DFT results

With DFT-r2SCAN, we obtain for NbCoRu (No. 12) a ⟨V_Bader⟩(Nb) of 12.9 Å³, a ⟨V_Bader⟩(Co) of 12.5 Å³ and a ⟨V_Bader⟩(Ru) of 16.7 Å³.
With r2SCAN+rVV10, we obtain for CaPaCl6 (No. 12) a valence-band effective DOS at 300 K of 2.5e+21 cm⁻³, an energy separation to the next valence band of the same spin of 2.90 eV and a ΔE to VB top of opposite spin of 2.93 eV.